First-principles data

Compound, Symmetry, Case, Theory, Result
Sr2MgSb2, Cmc21, at 300 K, r2SCAN+rVV10, cubic forces at classical thermal displacements percent of harmonic 18; four phonon percent of heat carrying phonons scattering 6; tunnelling percent of conductivity 5
Ca4OCl6, P63mc, at 300 K, DFT (r2SCAN), cubic forces at classical thermal displacements percent of harmonic 19; four phonon percent of heat carrying phonons scattering 16; tunnelling percent of conductivity 40
Sr3Ga2N4, Pnna, at 600 K, DFT (r2SCAN), cubic forces at classical thermal displacements percent of harmonic 23; four phonon percent of heat carrying phonons scattering 11; tunnelling percent of conductivity 36
hexagonal BaSr2Y6O12, P-6, at 600 K, DFT (r2SCAN), cubic forces at classical thermal displacements percent of harmonic 22; four phonon percent of heat carrying phonons scattering 16; tunnelling percent of conductivity 40
CuGeS3, P21/m, at 300 K, r2SCAN+rVV10, cubic forces at classical thermal displacements percent of harmonic 19; four phonon percent of heat carrying phonons scattering 11; tunnelling percent of conductivity 2
tetragonal In2SnSe, I-42d, at 300 K, r2SCAN+rVV10, cubic forces at classical thermal displacements percent of harmonic 21; four phonon percent of heat carrying phonons scattering 20; tunnelling percent of conductivity 3
La2AgP2O, C2/m, at 600 K, DFT (r2SCAN), cubic forces at classical thermal displacements percent of harmonic 25; four phonon percent of heat carrying phonons scattering 13; tunnelling percent of conductivity 15
Cu2Al2Te3Se, C2, at 300 K, r2SCAN+rVV10, cubic forces at classical thermal displacements percent of harmonic 20; four phonon percent of heat carrying phonons scattering 15; tunnelling percent of conductivity 1
CaHfO3, R-3, at 600 K, DFT (r2SCAN), cubic forces at classical thermal displacements percent of harmonic 20; four phonon percent of heat carrying phonons scattering 7; tunnelling percent of conductivity 10
tetragonal Zn3MnSe4, I-42m, at 600 K, DFT (r2SCAN), cubic forces at classical thermal displacements percent of harmonic 30; four phonon percent of heat carrying phonons scattering 27; tunnelling percent of conductivity 4
trigonal ScAlTeO6, P-31c, at 300 K, DFT (r2SCAN), cubic forces at classical thermal displacements percent of harmonic 12; four phonon percent of heat carrying phonons scattering 2; tunnelling percent of conductivity 2
Mg6SeS5, C2/m, at 600 K, DFT (r2SCAN), cubic forces at classical thermal displacements percent of harmonic 27; four phonon percent of heat carrying phonons scattering 16
monoclinic FePS, P21/c, at 300 K, DFT (r2SCAN), cubic forces at classical thermal displacements percent of harmonic 11; four phonon percent of heat carrying phonons scattering 5; tunnelling percent of conductivity 0.00
tetragonal SrAc2H4S2, I4/mmm, at 300 K, DFT (r2SCAN), cubic forces at classical thermal displacements percent of harmonic 17; four phonon percent of heat carrying phonons scattering 6; tunnelling percent of conductivity 2
sillimanite (Al2SiO5), Pnma, at 600 K, DFT (r2SCAN), cubic forces at classical thermal displacements percent of harmonic 17; four phonon percent of heat carrying phonons scattering 13; tunnelling percent of conductivity 14
YAgHfS4, Imma, at 600 K, DFT (r2SCAN), cubic forces at classical thermal displacements percent of harmonic 28; four phonon percent of heat carrying phonons scattering 16; tunnelling percent of conductivity 23